First-principles data

Formula  Symmetry  Functional  Superconducting transition temperature from anisotropic Eliashberg theory [K]
ordered Sc1.5Ga0.5N  P63/mmc  anisotropic Eliashberg theory in PBEsol  6.7
Nb2BN  Cmcm  anisotropic Eliashberg theory in PBEsol  8.0